We ran r²SCAN+rVV10 on monoclinic KNaTe2Zn [C2/c, monoclinic] and found that its average Bader volume per K atom is 25.3 Å^3, its average Bader volume per Na atom is 10.5 Å^3, its average Bader volume per Zn atom is 17.7 Å^3 and its average Bader volume per Te atom is 56.6 Å^3.
When trigonal EuGeO6Sb [P312, trigonal] is calculated with DFT-r2SCAN, the average Bader volume per Eu atom is 15.7 Å^3, the average Bader volume per Ge atom is 6.1 Å^3, the average Bader volume per Sb atom is 8.9 Å^3 and the average Bader volume per O atom is 13.7 Å^3.
When C9H8N3O5SV [P21/m] is calculated with r²SCAN+rVV10, the average Bader volume per V atom is 7.6 Å^3, the average Bader volume per C atom is 9.4 Å^3, the average Bader volume per O atom is 17.1 Å^3, the average Bader volume per N atom is 12.8 Å^3, the average Bader volume per H atom is 4.3 Å^3 and the average Bader volume per S atom is 24.1 Å^3.
We ran DFT-r2SCAN on hexagonal Ga3La2Pd [P6_3/mmc, hexagonal] and found that its average Bader volume per La atom is 22.6 Å^3, its average Bader volume per Pd atom is 21.6 Å^3 and its average Bader volume per Ga atom is 19.7 Å^3.
We ran r²SCAN+rVV10 on triclinic C16H14BrCuN2O [P-1, triclinic] and found that its average Bader volume per N atom is 11.6 Å^3, its average Bader volume per H atom is 6.7 Å^3, its average Bader volume per Cu atom is 14.7 Å^3, its average Bader volume per C atom is 10.0 Å^3, its average Bader volume per O atom is 16.4 Å^3 and its average Bader volume per Br atom is 37.4 Å^3.
We ran DFT-r2SCAN on orthorhombic Al4GdNi [Cmcm, orthorhombic] and found that its average Bader volume per Gd atom is 18.0 Å^3, its average Bader volume per Ni atom is 27.6 Å^3 and its average Bader volume per Al atom is 14.4 Å^3.
When Zn4As2P [Fd-3m] is calculated with DFT-r2SCAN, the average Bader volume per Zn atom is 15.6 Å^3, the average Bader volume per As atom is 24.5 Å^3 and the average Bader volume per P atom is 27.6 Å^3.
When fcc yttrium is calculated with DFT-r2SCAN, the average Bader volume per Y atom is 31.4 Å^3.
We ran r²SCAN+rVV10 on orthorhombic BaCeLiTe3 [Cmcm, orthorhombic] and found that its average Bader volume per Li atom is 3.9 Å^3, its average Bader volume per Ba atom is 29.4 Å^3, its average Bader volume per Ce atom is 22.6 Å^3 and its average Bader volume per Te atom is 49.2 Å^3.
We ran DFT-r2SCAN on tetragonal Ag3AuBa2Zn4 [P-4m2, tetragonal] and found that its average Bader volume per Ba atom is 26.8 Å^3, its average Bader volume per Ag atom is 25.3 Å^3, its average Bader volume per Au atom is 27.2 Å^3 and its average Bader volume per Zn atom is 18.6 Å^3.
We ran DFT-r2SCAN on monoclinic CeNa3S6Y2 [C2/m, monoclinic] and found that its average Bader volume per Na atom is 9.5 Å^3, its average Bader volume per Ce atom is 20.0 Å^3, its average Bader volume per Y atom is 14.5 Å^3 and its average Bader volume per S atom is 33.9 Å^3.
We ran DFT-r2SCAN on monoclinic calcium gallium sulfide [P2_1/c, monoclinic] and found that its average Bader volume per Ca atom is 14.2 Å^3, its average Bader volume per Ga atom is 12.2 Å^3 and its average Bader volume per S atom is 30.2 Å^3.
When trigonal N8O6P6Ra3 [P-3, trigonal] is calculated with DFT-r2SCAN, the average Bader volume per Ra atom is 27.2 Å^3, the average Bader volume per P atom is 3.3 Å^3, the average Bader volume per O atom is 15.4 Å^3 and the average Bader volume per N atom is 15.2 Å^3.
When tetragonal Mn4ZnZr5 [P4/mmm, tetragonal] is calculated with DFT-r2SCAN, the average Bader volume per Zr atom is 17.8 Å^3, the average Bader volume per Mn atom is 19.8 Å^3 and the average Bader volume per Zn atom is 20.6 Å^3.
We ran DFT-r2SCAN on TiRh2Pt [P4/mmm] and found that its average Bader volume per Ti atom is 8.8 Å^3, its average Bader volume per Rh atom is 15.3 Å^3 and its average Bader volume per Pt atom is 17.6 Å^3.
We ran DFT-r2SCAN on hexagonal Al3Nb2Ru [P6_3/mmc, hexagonal] and found that its average Bader volume per Nb atom is 16.8 Å^3, its average Bader volume per Ru atom is 28.7 Å^3 and its average Bader volume per Al atom is 10.1 Å^3.
When monoclinic BaCl8Y2 [C2/c, monoclinic] is calculated with r²SCAN+rVV10, the average Bader volume per Ba atom is 26.1 Å^3, the average Bader volume per Y atom is 14.0 Å^3 and the average Bader volume per Cl atom is 29.9 Å^3.
When Cs4Ag3F10 [I4/mmm] is calculated with DFT-r2SCAN, the average Bader volume per Cs atom is 32.6 Å^3, the average Bader volume per Ag atom is 14.4 Å^3 and the average Bader volume per F atom is 14.3 Å^3.
When ThCr2Si2-type As2BaCo2 is calculated with DFT-r2SCAN, the average Bader volume per Ba atom is 25.8 Å^3, the average Bader volume per Co atom is 13.1 Å^3 and the average Bader volume per As atom is 23.4 Å^3.
We ran r²SCAN+rVV10 on orthorhombic Ba2Bi2Zn [Cmc2_1, orthorhombic] and found that its average Bader volume per Ba atom is 31.3 Å^3, its average Bader volume per Zn atom is 22.1 Å^3 and its average Bader volume per Bi atom is 52.0 Å^3.
When monoclinic FMoO4Sm [P2_1/c, monoclinic] is calculated with DFT-r2SCAN, the average Bader volume per Sm atom is 14.7 Å^3, the average Bader volume per Mo atom is 10.4 Å^3, the average Bader volume per O atom is 15.7 Å^3 and the average Bader volume per F atom is 14.6 Å^3.
We ran DFT-r2SCAN on hexagonal Co3LaSi2 [P6/mmm, hexagonal] and found that its average Bader volume per La atom is 19.2 Å^3, its average Bader volume per Co atom is 13.6 Å^3 and its average Bader volume per Si atom is 12.8 Å^3.
When Ca4Ti4O11 [Pm] is calculated with r²SCAN+U, the average Bader volume per Ca atom is 11.7 Å^3, the average Bader volume per Ti atom is 8.8 Å^3 and the average Bader volume per O atom is 13.1 Å^3.
When BaAl2Sb2O7 [R32] is calculated with DFT-r2SCAN, the average Bader volume per Ba atom is 26.4 Å^3, the average Bader volume per Al atom is 3.5 Å^3, the average Bader volume per Sb atom is 23.6 Å^3 and the average Bader volume per O atom is 18.0 Å^3.